Computed values

With r²SCAN, we obtain for Sr2CaRh4As3 (P-4m2, no. 115) an ε_1 at 633 nm of 4.0 and an imaginary permittivity ε″ at 633 nm of 15.